First-principles data

Ni<sub>2</sub>Y<sub>7</sub>TeSe (#44) (uniaxial ε_[001] = +1%, ε<sub>⊥</sub> = 0) was studied in SOGGA (remark: doubtful: the average over energy may be far from the value at the Fermi level itself, and can even change the other way), where its density of electronic states g(E) within roughly 0.4 eV on either side of the Fermi level equals 0.933 states/eV per atom.